First-principles data

According to hybrid DFT (HSE06), Al3GaC2O2 [Fmm2] has a density of 3.770 g/cm³, a mean distance to the nearest neighbour of 1.915 Å, a lattice constant a of 6.561 Å, a lattice constant b of 6.624 Å, a lattice constant c of 8.379 Å and a mean distance from Al to its 4 nearest neighbours of 1.927 Å.